Computed values

Crystal; Theory; Work of separation per unit area [J/m^2]; Shortest film–substrate distance [angstrom]; Dipole potential step across the interface [eV]
BaCu2S2(101) [Pnma] on top of La2O2Se(0001) [P-3m1]; r2SCAN+rVV10; 0.85; 2.04; 1.41